Crystal  Space group  Case  measured  Method  Remark  Result
MnGaGe  P4/nmm  As substituting for Ge, 1 in 8  -  PBEsol+DMFT  -  maximum long-time d-shell magnetic moment in the paramagnetic phase 2.544 Bohr magnetons; maximum instantaneous local moment of a d shell 2.989 Bohr magnetons
AmPdH3  Pm-3m  -  -  r²SCAN  -  enthalpy of formation -0.50 eV per atom
RhNb7  R-3m, No. 166  neutral vacant Nb site (VNb) (site 3 of 3), cell size N_atoms = 32  -  r2SCAN+SOC  -  density of electronic states g(E) within roughly 0.4 eV on either side of the Fermi level 0.902 states/eV per atom
Cu(111)/HfO2(111) (baddeleyite structure) stack  -  -  -  r2SCAN+rVV10  this method failed a lab check: a work of adhesion's change between two substrates  reversible work per unit area to separate the interface into two free surfaces 1.00 J m⁻²; work of adhesion Wad (at most 2γ_metal) 0.997 J m⁻²; wetting angle θ 118 degrees
P6/mmm YB2(10-11)/Pnma LaLuO3(100) junction  -  -  -  r2SCAN+rVV10  -  minimum distance across the interface d_min 1.48 Å; interfacial dipole shift 1.13 eV
SnO(10-10) slab  P31c, No. 159  -  SnO (P4/nmm): surface ionisation energy = 4.65 eV (film, p-type, measured in air, photoelectron spectroscopy in air)  r2SCAN+rVV10  -  surface ionisation energy 4.87 eV
Lu2S3  Pnma, No. 62  -  Lu2S3 (rhombohedral, R-3c): density = 6.26 g/cm³ (298 K)  r²SCAN  -  energy above the convex hull 56 meV/atom; cohesive energy 5.77 eV per atom; mass density 7.29 g/cm^3
ZnRh6Mg5  Immm, No. 71  -  -  r²SCAN  metallic, and in good metals electrons carry most of the heat  B/G 2.00; longitudinal wave velocity 5.44 km s⁻¹; shear-wave speed cs 2.98 km s⁻¹; mean sound speed 3.32 km s⁻¹; TD 406 K; minimum lattice thermal conductivity 1.1 W/(m K)
CaGeP2  I-42d, No. 122  -  -  PBEsol  -  minimum optical phonon frequency ω_min at the Γ point (imaginary modes negative) 65.99 cm⁻¹; mean electronic dielectric constant ε∞ 11.01; isotropically averaged refractive index n(λ → ∞) 3.318
Co2FeSi  Fm-3m  -3.6% uniaxial strain along [001], other dimensions held  -  HSEsol  without LO-TO splitting  highest phonon wavenumber at q = 0 (without LO–TO splitting) 369 cm⁻¹
Ni2V2O7  P21/c  (001) surface, ending in O (out of NiVO) over half a plane of O, NiV (out of NiVO) and O  -  r2SCAN+U  -  energy of occupied surface states above the valence band maximum 0.47 eV; isotropic part of the surface stress tensor (positive for tension) 0.6 N/m
Al3GaNb2  R-3m, No. 166  external pressure of 3 GPa  -  HSE06  -  density of electronic states g(E) within roughly 0.2 eV on either side of the Fermi level 0.481 states/eV per atom
ScZrCuZn  F-43m  -  -  r²SCAN  -  enthalpy of formation -0.24 eV per atom
RhAgCs2Cl6  P-3m1, No. 164  (10-10) in-plane biaxial strain of +2%  -  DD-RSH-CAM+SOC  -  theoretical band gap 5.31 eV
Pt2B  P63/mmc, No. 194  Co substituting for Pt (CoPt), site fraction 1/16  -  r²SCAN  -  lattice parameter a 2.921 Å; unit cell dimension c 10.26 Å; average distance from the impurity site to the 3 nearest atoms 2.184 Å; change in cell volume per atom -1.219 %
Ti3Ac4LiO12  P-1, No. 2  -  -  r2SCAN+U  -  theoretical fundamental gap including spin–orbit effects 0.93 eV
NpLaO2I2  P4mm, No. 99  -  -  r2SCAN+rVV10  -  energy above the convex hull 30 meV/atom; cohesive energy 5.83 eV per atom; mass density 7.17 g/cm^3; E_form (SOC) -2.835 eV per atom
In3ZnY8  P63mc, No. 186  -  -  r²SCAN  -  minimum Y–Zn interatomic distance 2.91 Å; minimum Y–In interatomic distance 3.11 Å; dNN(Y–Y) 3.41 Å
Al(111)/ZnGa2O4(001) (spinel type) stack  -  -  -  r2SCAN+rVV10 with HSE06 band edges  -  n-type barrier height 0.46 eV
P6/mmm YSi2(10-10) on P21/m TiS3(001)  -  -  -  r2SCAN+rVV10 with HSE06 band edges  this method failed a lab check: a barrier's change between two metals on one substrate  n-type barrier height 0.27 eV; p-type barrier height 0.82 eV
Bi2AsS2  C2/m, No. 12  interstitial H (H_{i}), in the growth regime where the defect forms most readily  -  r2SCAN+rVV10 with HSE06 band edges  -  formation energy E_f of the defect with charge +1 for a Fermi level at the top of the valence band 0.82 eV; formation energy E_f of the defect with charge 0 for a Fermi level at the top of the valence band 1.49 eV; formation energy E_f of the defect with charge -1 for a Fermi level at the top of the valence band 2.53 eV
ScZr4  I4/m  -  -  r²SCAN  -  interband part of Im ε(ω) at a photon energy of 3 eV 15; interband part of Im ε(ω) at a photon energy of 5 eV 6.0
Rh2UGe2(100) slab  P4/nmm, No. 129  6.2 Å slab  -  PBEsol+SOC  not the ground state; doubtful: the cell's symmetry or starting geometry may have kept it from a lower structure  max. atomic spin moment ms 1.977 Bohr magnetons
InNi3  Pm-3m, No. 221  -  -  PBEsol  -  compression modulus 179 GPa
Mo6AgS8  R-3, No. 148  -  band gap = 0 eV (Chevrel, a metal, no gap)  r²SCAN  -  theoretical band gap 0.00 eV
post-aragonite CaCO3  -  external pressure of 6 GPa  -  rSCAN  doubtful  electron effective mass m* 1.77 m_e
Al3Pt2Y  P6/mmm, No. 191  -  -  r²SCAN  -  hyperbolic spectral bandwidth Δ(ħω) 0.00 eV; mean imaginary dielectric constant ε₂ due to interband transitions at wavelengths of 800 to 2500 nm 42
Ni0.5Fe0.5TiO3  R-3, No. 148  chemically disordered alloy  -  r2SCAN+U  -  enthalpy of formation -2.54 eV per atom
ZnCdMgAs2  P21/m, No. 11  -  -  r2SCAN+rVV10  -  phononic thermal conductivity κph parallel to the crystallographic a axis at 300 K from the BTE at the r2SCAN level 1.02 W/(m K); b-axis κl at T = 300 K obtained by solving the BTE with the r²SCAN functional 1.53 W/(m K); lattice contribution to the c-axis thermal conductivity at 300 K from Boltzmann transport theory at the r2SCAN level 0.95 W/(m K); MFP below which phonons contribute 50% of κ_lat at 300 K (r²SCAN, BTE) 10.8 nm; lattice contribution to the thermal conductivity at 300 K (directional average, single isotope per element, r2SCAN + BTE) 1.17 W/(m K); four-phonon contribution to the total scattering rate of heat-carrying phonons at 300 K (BTE, r2SCAN) 13.9 %
PdGeBi(100) slab  C2/m, No. 12  8.8 Å slab  -  HSE06  -  work function Φ 4.32 eV
ZnHgCdMg2S5  Cm, No. 8  -  -  HSE06  -  theoretical band gap 2.60 eV
SrBa2P2O6  C2/m, No. 12  lattice fixed to that of Ba2SrB2O6  -  SevenNet-0 (machine-learned potential)  -  minimum optical phonon frequency ω_min at the Γ point (imaginary modes negative) 24.01 cm⁻¹